Simulation summary

Sc<sub>2</sub>NiZn (space group Cmmm) by SOGGA11 -> mean atomic volume 18.5 Å^3/atom
HfZrO<sub>4</sub> (space group Pc), La dopant on a Hf site adjacent to a Ga dopant on a Hf site, ordered alloy by HSE06 (remark: the host may rearrange around Ga_Hf–La_Hf(0)) -> binding energy E<sub>b</sub> ((Ga<sub>Hf</sub>-La<sub>Hf</sub>)<sup>×</sup> formed from Ga<sub>Hf</sub><sup>×</sup> + La<sub>Hf</sub><sup>×</sup>, positive means attraction) 1.67 eV
Tl2TeS8 (space group P-1) by r²SCAN+rVV10 -> E<sub>form</sub> -0.07 eV/atom
InGa (space group P2<sub>1</sub>/m) by r²SCAN -> elastic stiffness C11 72.1 GPa, elastic stiffness C12 43.5 GPa, elastic stiffness C13 33.9 GPa, elastic stiffness C22 59.7 GPa, elastic stiffness C23 37.5 GPa, elastic stiffness C33 80.4 GPa
Ba<sub>2</sub>Mn<sub>3</sub>Sb<sub>2</sub>O<sub>2</sub> (space group I4/mmm), (101) facet, MnO-terminated, with Sb beneath and, on the other side, Sb-terminated, with Mn beneath by r²SCAN -> surface energy averaged over both terminations 0.83 J m-2, directionally averaged mean tensile surface stress f 0.4 N/m
Na3CrO4 (space group I-42m) by PBEsol -> single-crystal elastic constant C13 43.57 GPa, single-crystal elastic constant C33 56.56 GPa, single-crystal elastic constant C44 26.33 GPa, maximum local spin moment 0.781 Bohr magnetons, ν<sub>H</sub> 0.340, polycrystalline longitudinal sound velocity 5.297 km/s
Mg2LaHgP3 (space group P63/mmc), +2.4% uniaxial strain along [11-20] by PBEsol (remark: doubtful: differences from other cells or methods may come from unequal k-meshes, smearings or other settings) -> lowest optical phonon frequency at Γ (imaginary shown as negative) 19.00 cm-1
C<sub>6</sub>H<sub>5</sub>N<sub>2</sub>Cl (space group P-1) by r²SCAN+rVV10 -> electron effective mass at 13° from the a axis 8.6 m0, electron effective mass m* along a direction tilted 13° from the reciprocal axis b* 16 m0, electron mass 20° off the ab-plane normal 34 m0
HfRhCuAl (space group F-43m) by PBEsol -> N(E) within ~0.2 eV of E<sub>F</sub> 0.588 states/eV per atom, avg. Fermi velocity v<sub>F</sub> 4.196 10⁵ m/s, G<sub>VRH</sub> 41.25 GPa, Young's modulus (Voigt–Reuss–Hill average) 114.7 GPa, single-crystal elastic constant C11 208.9 GPa, single-crystal elastic constant C12 155.4 GPa
K2SnO3 (space group Pnma) by r²SCAN -> interband spacing to the next-higher band at the electron band edge 1.22 eV, minimum energy spacing between the highest and second-highest valence bands near the band edge 0.00 eV, m<sub>h</sub>* along the lightest direction 3.71 m0, energy separation between the VBM and the opposite-spin valence band edge 0.00 eV, energy separation to the next band at the valence band maximum 0.03 eV
FeSbO<sub>2</sub>F<sub>2</sub> (space group C2/c), calculated at 300 K by r²SCAN+U -> phonon frequency at 50% of cumulative κ<sub>lat</sub> (grain size 100 nm) 84 cm-1, phonon frequency at 90% of cumulative κ<sub>lat</sub> (grain size 100 nm) 292 cm-1
Mn(SO<sub>4</sub>)F (space group P-1) by r²SCAN+U -> E<sub>form</sub> -1.89 eV/atom